Computed values

We ran r2SCAN+rVV10 on a (100)-oriented surface of Ag3SbTe4 in C2/m (Ag2Te2-terminated, with AgSbTe2 beneath and, on the other side, AgSbTe2-terminated, with Ag2Te2 beneath) and found that its mean surface energy γ is 0.46 J m-2 and its azimuthally averaged mean surface stress (tensile > 0) is 1.0 N/m.

When a (001)-oriented surface of La4Ni2Zn3 in P2/m (terminated by half a plane of Zn, with Zn beneath and, on the other side, terminated by half a plane of Zn, with La beneath) is calculated with DFT (r2SCAN), the mean surface energy γ is 0.96 J m-2 and the azimuthally averaged mean surface stress (tensile > 0) is 0.1 N/m.

When the (0001) surface of TiMo2Se4S2 in P3m1 (ending in Se over Mo, Se, Se, Mo, Se and S and, on the other side, ending in S over Ti, S and Se) is calculated with r2SCAN+rVV10, the mean surface energy γ is 0.13 J m-2, the cleavage energy E_cl is 16.5 meV/Å^2 and the azimuthally averaged mean surface stress (tensile > 0) is 0.0 N/m.

When a (110)-oriented surface of Nb4Co4Si7 in I4/mmm (terminated by half a plane of Si, with Si beneath and, on the other side, terminated by half a plane of Si, with 2 Si and Nb beneath) is calculated with DFT (r2SCAN), the mean surface energy γ is 2.41 J m-2 and the azimuthally averaged mean surface stress (tensile > 0) is 2.0 N/m.